First-principles data

Within r2SCAN+rVV10 shifted to the HSE06 gap, calcium hydrosulfide (P3̄m1, trigonal) is found to have a refractive index extrapolated to infinite wavelength of 1.86, an optical dielectric constant of 3.44, a real refractive index (589 nm) of 1.90, an optical anisotropy Δn in the long-wavelength limit of 0.001, an optical anisotropy Δn (589 nm) of 0.010 and an Abbe number (νd) of 27.
Within r2SCAN shifted to the HSE06 gap, Ho₃CuGeS₇ (P6₃, hexagonal) is found to have a refractive index extrapolated to infinite wavelength of 2.60, an optical dielectric constant of 6.76, a real refractive index (589 nm) of 2.76, an optical anisotropy Δn in the long-wavelength limit of 0.043, an optical anisotropy Δn (589 nm) of 0.062 and an Abbe number (νd) of 13.
Within r2SCAN+U+rVV10 shifted to the HSE06 gap, Ti₃Br₇Cl (Cm, monoclinic) is found to have a refractive index extrapolated to infinite wavelength of 2.30, an optical dielectric constant of 5.27, a real refractive index (589 nm) of 2.01, an optical anisotropy Δn in the long-wavelength limit of 0.521, an optical anisotropy Δn (589 nm) of 0.343 and a photon energy hν at the 1 per micron onset of direct absorption of 1.11 eV.
Sr₃Sc₂MoO₉ (C2/m, monoclinic) was studied in r2SCAN shifted to the HSE06 gap, where its refractive index extrapolated to infinite wavelength equals 2.16, its optical dielectric constant equals 4.66, its real refractive index (589 nm) equals 2.26, its optical anisotropy Δn in the long-wavelength limit equals 0.006, its optical anisotropy Δn (589 nm) equals 0.013 and its Abbe number (νd) equals 14.